First-principles data

crystal  space group  case  functional  remark  result  measured
Al4GaNi  I41/amd  -  r2SCAN  -  imaginary part of the interband dielectric function at 0.5 eV 42; imaginary part of the interband dielectric function at 0.75 eV 26; imaginary part of the interband dielectric function at 1 eV 9.1; imaginary part of the interband dielectric function at 1.25 eV 5.3; imaginary part of the interband dielectric function at 1.5 eV 6.5; imaginary part of the interband dielectric function at 2 eV 14  -
Zn3Co2Ca  P6/mmm  -  r2SCAN  -  formation energy per atom -0.06 eV/atom  -
Al3PdZr2  R-3m  Ti_Zr center, 1/8 substitution  PBEsol  -  DOS near E_F (about ±0.4 eV) 0.885 states/eV per atom  -
CoGdSi  P4/nmm  -  r2SCAN  -  worst-axis ρ_0λ 42.3 ×10⁻¹⁶ Ω m²  -
α-nitrogen (N)  -  -  rev-vdW-DF2  -  cell volume per atom 20.8 Å³ per atom  -
CrK2CsO4  I-42m  -  r2SCAN+U  -  average Bader volume of Cs 34.8 Å³; average Bader volume of K 20.1 Å³; average Bader volume of Cr 8.0 Å³; average Bader volume of O 18.7 Å³  -
Sn8Ba13Si6P22  I-42m  -  r2SCAN+rVV10  -  formation energy per atom -0.87 eV/atom  -
Zr2S3Se  Pmn21  2D slab, 2 monolayers  rVV10  -  cleavage energy E_cl 0.37 J m⁻²  -
Cr4Mn3AcO12  Im-3  -  r2SCAN+U  -  m_e* 16.00 m₀  -
ScAgZn4  P6/mmm  -  r2SCAN  -  elastic constant C11 176 GPa; elastic constant C12 63.2 GPa; elastic constant C13 56.9 GPa; elastic constant C33 127 GPa; elastic constant C44 31.0 GPa  -
PrCsS2  R-3m  Cs_Pr center  r2SCAN+rVV10 with HSE06 band edges  further charges may be stable; 4f levels left out  (-/2-) charge transition level above the VBM 1.09 eV; (-/2-) charge transition level below the CBM 1.91 eV  -
Hf4C2AsSe  P-6m2  -  PBEsol  -  cell volume per atom 15.5 Å³ per atom  -
Ga3Ni2La  P6/mmm  -  r2SCAN  -  imaginary part of the interband dielectric function at 0.5 eV 29; imaginary part of the interband dielectric function at 0.75 eV 17; imaginary part of the interband dielectric function at 1 eV 13; imaginary part of the interband dielectric function at 1.25 eV 13; imaginary part of the interband dielectric function at 1.5 eV 23; imaginary part of the interband dielectric function at 2 eV 15  -
SnZnAg2TeS3  Cm  -  r2SCAN+rVV10  -  mean on-site interatomic force constant (IFC) for Ag 50 N/m; mean on-site interatomic force constant (IFC) for Zn 94 N/m; mean on-site interatomic force constant (IFC) for Sn 195 N/m; mean on-site interatomic force constant (IFC) for Te 114 N/m; mean on-site interatomic force constant (IFC) for S 130 N/m  -
barium tetragermanate-type BaSi4O9  P321  Cr_Si center, on the 6g position, fractional coordinates 0.15, 0.66, 0.41  r2SCAN with HSE06 band edges  -  emission FWHM at room temperature for hole capture in charge state -1 0.79 eV  -
In2Cu2Te3S  C2  Cr_Cu center  r2SCAN+rVV10 with HSE06 band edges  -  number of singly occupied orbitals in the +1 charge state 4; number of singly occupied orbitals in the 0 charge state 5  -
CuYLa2Te5  Cmc21  -  r2SCAN+rVV10  -  electron effective mass m_n* (density of states) 0.45 m₀; CB effective density of states at room temperature 7.6e+18 cm⁻³; energy distance from the lowest conduction band to the next 0.36 eV; effective mass of a hole (m*_h) 0.47 m₀; density-of-states mass m_d* for holes 0.54 m₀; valence-band effective DOS at room temperature 1e+19 cm⁻³  -
Ni5SrP3  Cmcm  -  r2SCAN  -  shear modulus μ 76.9 GPa; modulus of elasticity 198 GPa; Poisson coefficient 0.29; density 6.52 g/cm^3; B 155 GPa; A_U 0.21  -
yttrium aluminium monoclinic (Al2Y4O9)  -  -  r2SCAN  -  convex hull distance ΔE_hull 22 meV/atom; atomization energy per atom 6.98 eV/atom; density 4.55 g/cm^3  density = 4.497 g/cm³ (ceramic, 99.5% dense, spark plasma sintered at 1800 C, Archimedes)
Pd2NiSe4  C2/m  -  HSE06  -  calculated bandgap 0.00 eV  -
HgAg2BaF6  Cmmm  -  HSE06  -  calculated bandgap 2.10 eV  -
CoSc2  I4/mcm  -  r2SCAN  -  orbital-resolved DOS at E_F for Sc 3d (eV⁻¹ per Sc atom) 1.09; orbital-resolved DOS at E_F for Co 3d (eV⁻¹ per Co atom) 0.27  -
PtFe3Mo6N2  P21  -  r2SCAN  -  average QTAIM charge of Mo 0.73 e; average QTAIM charge of Fe 0.01 e; average QTAIM charge of Pt -1.36 e; average QTAIM charge of N -1.54 e  -
CsAsSe3  P21  -  r2SCAN+rVV10  -  average QTAIM charge of Cs 0.80 e; average QTAIM charge of As 0.43 e; average QTAIM charge of Se -0.41 e  -
MgAg2SiS4  I-4  Va_Si center, growth conditions most conducive to defect formation  r2SCAN with HSE06 band edges  further charges may be stable  defect formation energy with E_F halfway between the VBM and CBM 2.37 eV  -
Ge2Se3  R-3  -  vdW-DF2  -  DOS near E_F (about ±0.2 eV) 0.655 states/eV per atom  -
RbTiVBr6  C2/c  -  r2SCAN+U+rVV10  -  principal EFG component V_zz at the Rb site -2.93 ×10²¹ V/m²; EFG asymmetry parameter η at the Rb site 0.15; magnitude of e²qQ/h at the Rb site 9.46 MHz; highest pure quadrupole resonance frequency of rubidium 4.75 MHz; principal EFG component V_zz at the Ti site 8.70 ×10²¹ V/m²; EFG asymmetry parameter η at the Ti site 0.23  -
hexagonal La2O3  -  (H_i–Si_La) defect complex  HSE06  -  metastable (-/2-) charge transition level above the VBM 4.22 eV; metastable (-/2-) charge transition level below the CBM 1.09 eV  -
amorphous Si70Zr16Sr14 oxynitride with 61% N  -  -  r2SCAN+rVV10  a learned potential made the glass  density 3.626 g/cm^3; modulus of elasticity 143 GPa; average cation coordination number 4.75; average bond length 2.002 Å; formation energy per atom -1.95 eV/atom  -
RbCsTeF4Br2  I-4m2  -  HSE06  -  cell volume per atom 30.7 Å³ per atom  -
InCu2BSe4  I-4  In_Cu center, Wyckoff 2c, x = 0, y = 0.5, z = 0.25  r2SCAN with HSE06 band edges  -  (2+/+) charge transition level above the VBM 1.00 eV; (2+/+) charge transition level below the CBM 0.71 eV; (+/0) charge transition level above the VBM 1.02 eV; (+/0) charge transition level below the CBM 0.70 eV  -
Sr2NpPuO6  P21/c  -  r2SCAN+U  -  average QTAIM charge of Sr 1.61 e; average QTAIM charge of Np 2.47 e; average QTAIM charge of Pu 2.40 e; average QTAIM charge of O -1.35 e  -